Calculated properties

* Tl2AgNp3S8 (space group Cm): r²SCAN+rVV10 average Bader volume of Tl 32.0 Å³, average Bader volume of Ag 18.9 Å³, average Bader volume of Np 18.9 Å³, average Bader volume of S 30.2 Å³
* Sc5Ag3 (space group No. 193): r2SCAN average Bader volume of Sc 14.8 Å³, average Bader volume of Ag 32.3 Å³
* LaGaSi (space group No. 194): r2SCAN average Bader volume of La 23.5 Å³, average Bader volume of Ga 20.5 Å³, average Bader volume of Si 23.4 Å³
* Al2SiSe (space group No. 122): r2SCAN average Bader volume of Al 8.5 Å³, average Bader volume of Si 40.0 Å³, average Bader volume of Se 36.7 Å³
* MgHf2Ir2 (space group No. 127): r2SCAN average Bader volume of Mg 7.7 Å³, average Bader volume of Hf 13.6 Å³, average Bader volume of Ir 29.1 Å³
* CsK2WF6 (space group P21/c): r²SCAN+U average Bader volume of Cs 36.5 Å³, average Bader volume of K 19.9 Å³, average Bader volume of W 14.6 Å³, average Bader volume of F 16.8 Å³
* KCr2SnO8 (space group No. 1): r²SCAN+U average Bader volume of K 19.9 Å³, average Bader volume of Cr 7.6 Å³, average Bader volume of Sn 10.0 Å³, average Bader volume of O 17.0 Å³
* Nb2FeP (space group No. 11): r2SCAN average Bader volume of Nb 14.2 Å³, average Bader volume of Fe 13.7 Å³, average Bader volume of P 16.9 Å³